Formula; Symmetry; Theory; Result
La₃Au₂Sn₄; No. 12; r²SCAN; "hull distance 19 meV atom⁻¹; cohesive energy Ec 4.38 eV per atom; DOS(EF) 0.52 per eV per atom; unenhanced Sommerfeld coefficient γ 11.16 mJ/(mol K²); crystallographic density Dx 8.41 g/cm3; formation energy E_f calculated with spin–orbit coupling (SOC) -0.872 eV per atom"
WGeSi; No. 107; PET-OMAD-S (machine-learned potential); S_298.15 79.38 J/(mol K)